Computed values

## (1 1 -1)-oriented Cs1 O3 Rb1 Si1 surface (space group #12)
DFT-r2SCAN results
surface ionization energy: 3.83 eV

## Ba4 Cl3 H4 I1 (space group #99)
r2SCAN+rVV10 results
distance to the next valence band: 0.25 eV

## Fe1 Ga3 O24 Pb4 Sr4 V4 (space group #215)
DFT-HSE06 results
density: 7.35 g/cm³
energy above competing phases: 168 meV/atom

## La2WO6 (space group P212121)
DFT-r2SCAN results
mean Bader basin volume (La): 18.7 Å³
mean Bader basin volume (W): 9.0 Å³
mean Bader basin volume (O): 14.7 Å³